DFT results

Q: What does r2SCAN+rVV10 give for Tl2HgTcCl8 (P-1)?
A: The electron mass (at 6° from [1−10]) is 9.5 m_e and the electron mass (at 17° from the normal to the ab plane) is 24 m_e.

Task: estimate the r²SCAN result for AgZn₂GaS₄ (I4̄2m, No. 121).
Answer: electron Frohlich coupling 0.468, electron polaron binding 19 meV, electron polaron mass 0.21 m_e, hole Frohlich coupling 1.12, hole polaron binding 45 meV and mean longitudinal polar phonon 40 meV

Q: What does HSE give for PbB₂ZrO₆ (R3̄, No. 148)?
A: The calculated smallest direct gap is 5.589 eV.

Task: estimate the r2SCAN shifted to the HSE06 gap result for YWN3 (Pm).
Answer: refractive index at long wavelengths 2.67, electronic permittivity 7.16, refractive index at 589 nm 2.98, birefringence at long wavelengths 0.307, birefringence at 589 nm 0.448 and onset of direct absorption at 1 per μm 1.96 eV